Computed values

[a dielectric-dependent hybrid + SOC] LaLu0.5Y0.5O3/Ba0.5Pb0.5HfO3 heterojunction, strained to LaLu0.5Y0.5O3 (001): calculated band gap Eg of LaLu0.5Y0.5O3 = 6.647 eV, calculated band gap Eg of Ba0.5Pb0.5HfO3 = 4.496 eV
[HSE06 + SOC] In0.375Al0.5625Ga0.0625N/In0.375Al0.1875Ga0.4375N heterojunction, strained to ZnO (0001): calculated band gap Eg of In0.375Al0.5625Ga0.0625N = 2.728 eV, calculated band gap Eg of In0.375Al0.1875Ga0.4375N = 2.212 eV